Simulation summary

YbZn2As2 (0001) in P-3m1, Zn termination above As by r²SCAN → outer atoms move out from slab middle (Zn) -0.28 Å
TaNi4Pd (100) in F-43m, a half layer of Pd termination above 2 Ni by r²SCAN → outer atoms move out from slab middle (Pd) -0.21 Å
Sr2Rh4PtB4 (010) in Fmmm, a half layer of Sr2Pt termination above 2 B by r²SCAN → outer atoms move out from slab middle (Sr) -0.10 Å, outer atoms move out from slab middle (Pt) -0.08 Å
BaTiO3 (10-10) in P63/mmc, a half layer of Ba2O2 termination above 2 O by r²SCAN → outer atoms move out from slab middle (O) -0.08 Å, outer atoms move out from slab middle (Ba) -0.17 Å
Ba2LuO4 (101) in I4/mmm, a half layer of O termination above Ba by r²SCAN → outer atoms move out from slab middle (O) -0.23 Å
KPt2S3 (0001) in R-3m, K termination above 3 S by r²SCAN → outer atoms move out from slab middle (K) -0.21 Å
Li3AlH6 (01-12) in R-3, LiH2 termination above Li by r²SCAN → outer atoms move out from slab middle (H) -0.04 Å, outer atoms move out from slab middle (Li) -0.35 Å
L12 NiPt3 (110), a half layer of NiPt termination above 2 Pt by r²SCAN → outer atoms move out from slab middle (Ni) -0.28 Å, outer atoms move out from slab middle (Pt) -0.21 Å
tau-Ni20AlB14 (100), B termination above 4 B by r²SCAN → outer atoms move out from slab middle (B) -0.52 Å
Sc3Ni4Si4 (121) in Immm, Ni termination above Si by r²SCAN → outer atoms move out from slab middle (Ni) -0.24 Å
YMnSi in P4/nmm, (102) surface, ending in Si over Y and Mn by r²SCAN → outer atoms move out from slab middle (Si) -0.19 Å
AuSnIrS3 (011) in Cmcm, S termination above S and SnS by r²SCAN → outer atoms move out from slab middle (S) -0.05 Å
LaMnNiGe2 (001) in I-4m2, a half layer of La termination above Ge by r²SCAN → outer atoms move out from slab middle (La) -0.39 Å
Hg2CdTe2Se in Cmc21, (110) surface, ending in Cd over HgTeSe by r²SCAN+rVV10 → outer atoms move out from slab middle (Cd) -0.68 Å
Sr4ZnIn3 in P4/mmm, (110) surface, ending in Sr4ZnIn3 over Sr4ZnIn3 by r²SCAN → outer atoms move out from slab middle (Zn) -0.27 Å, outer atoms move out from slab middle (In) -0.13 Å
NaAl5Ti2O12 in Pbam, (100) surface, ending in O over Ti, Al and 2 O by r²SCAN → outer atoms move out from slab middle (O) 0.21 Å
Mn2InCr3Se8 (0001) in R-3m, a half layer of In termination above Mn by r²SCAN → outer atoms move out from slab middle (In) 0.07 Å
BaZn2O3 (010) in Immm, BaZn2O3 termination above BaZn2O3 by r²SCAN → outer atoms move out from slab middle (Ba) -0.09 Å, outer atoms move out from slab middle (Zn) -0.05 Å
YCu2O4 (110) in C2/c, a half layer of Cu termination above YO by r²SCAN → outer atoms move out from slab middle (Cu) -0.23 Å
SrAl2Si2 in P-3m1, (10-10) surface, ending in half a plane of Sr over AlSi by r²SCAN → outer atoms move out from slab middle (Sr) -0.11 Å
Cs4TlSbCl12 (112) in I41/amd, Cs2Cl6 termination above TlSb by r²SCAN+rVV10 → outer atoms move out from slab middle (Cl) 0.00 Å
Ba2YAg5S6 (31-1) in C2/m, S termination above Ag by r²SCAN → outer atoms move out from slab middle (S) 0.04 Å
Ca6Ag16N (100) in Im-3m, a half layer of Ca2Ag4 termination above 4 Ag by r²SCAN → outer atoms move out from slab middle (Ca) -0.13 Å, outer atoms move out from slab middle (Ag) -0.09 Å
Sr2MnO3Cl (001) in P4/nmm, Cl termination above Sr by r²SCAN → outer atoms move out from slab middle (Cl) 0.04 Å